[DFT-PBEsol] TlBiF6 (#148) (remark: doubtful: it relaxed to a cell whose proportions differ from the given one's by over 8%): unit cell volume (hexagonal axes, Z = 3) = 439.6 Å³, volume per atom = 18.32 Å³
[r2SCAN+rVV10] Ba2PoO (#129): cell volume V (Z = 2) = 261.7 Å³
[EAM (force field)] NiCo (#166): unit cell volume (hexagonal axes) = 66.18 Å³, number of atoms in the cell = 6
[r2SCAN+rVV10] BiSbSe2Te (P21/m): volume of the conventional unit cell = 301.1 Å³, number of atoms in the cell = 10
[DFT-HSE06] VZrGe (#129): unit-cell volume = 99.97 Å³, number of atoms in the cell = 6
[DFT-PBEsol] AlGaLu2O6 (#8): volume of the conventional unit cell (20 atoms) = 229.9 Å³
[DFT-r2SCAN] ZnRh5W4 (#123): cell volume V (10 atoms) = 143.6 Å³, volume per atom = 14.36 Å³
[PET-OMat-S (machine-learned potential)] Zn3S2Se (#119): unit cell volume (12 atoms) = 255.5 Å³
[PET-OMAD-S (machine-learned potential)] Au8HfCaSb4 (#12): unit cell volume (28 atoms) = 575.6 Å³, volume per atom = 20.56 Å³
[DFT-r2SCAN] TlRb3F6 (#139): unit-cell volume (Z = 2) = 453.0 Å³
[PET-OMAD-S (machine-learned potential)] PbCdTe2 (R-3m): conventional cell volume (hexagonal axes) = 359.3 Å³, number of atoms in the cell = 12
[DFT-r2SCAN] Na2Li2ZnTeO6 (Fddd): volume of the conventional unit cell (96 atoms) = 1044 Å³
[DFT-r2SCAN] Ni4MgLiB3 (#21): cell volume (Z = 4) = 352.4 Å³, volume per atom = 9.790 Å³
[RPBE] Ga3NPAs (#156): unit cell volume (Z = 1) = 117.8 Å³
[PET-OMAD-S (machine-learned potential)] B11 TiAg: conventional cell volume (4 atoms) = 66.05 Å³, volume per atom = 16.51 Å³
[rVV10] NiNb2 (#140): volume of the conventional unit cell = 192.5 Å³, number of atoms in the cell = 12, volume per atom = 16.04 Å³